First-principles data

crystal	space group	functional	remark	result
tetragonal Pd2VSn	I4/mmm, tetragonal	r2SCAN	-	volume of the unit cell (Z = 2) 129.8 Å³
orthorhombic MnGeSb2O8	Cmmm, orthorhombic	r2SCAN+rVV10	not the ground state	unit cell volume 263.7 Å³; number of atoms in the cell 24
TaS2	Cm	LDA	-	cell volume 109.9 Å³; number of formula units Z 2; volume per atom 18.32 Å³
ordered Hf0.5Zr0.5O2	I41/a, tetragonal	PBE	-	cell volume V (24 atoms) 273.6 Å³
MoCu5	R32	HISS	doubtful	unit cell volume (hexagonal axes, Z = 3) 236.0 Å³
orthorhombic VCrB8	Pmmm, orthorhombic	r2SCAN	-	conventional cell volume (10 atoms) 76.00 Å³
SrCrIn5	P4/mmm	r2SCAN	-	volume of the unit cell (Z = 1) 181.2 Å³
monoclinic WMoS2Se2	Pm, monoclinic	GFN1-xTB (tight binding)	-	volume of the unit cell (12 atoms) 218.5 Å³; volume per atom 18.20 Å³